## AuSe₂Cl [No. 63], temperature: 300
scattering in proportion to the density of states in r2SCAN with spin-orbit coupling results
undoped Seebeck coefficient at 300 K (scattering rate proportional to the DOS): 27 μV/K

## NaCl-type TbAs
scattering in proportion to the density of states in r2SCAN with spin-orbit coupling results
undoped Seebeck coefficient at 300 K (scattering rate proportional to the DOS): -6 μV/K
thermoelectric power for 10²⁰ electrons/cm³ at 300 K assuming a relaxation time inversely proportional to the density of states: -7 μV/K
S (p = 10²⁰ cm⁻³, T = 300 K, τ⁻¹ ∝ DOS): -5 μV/K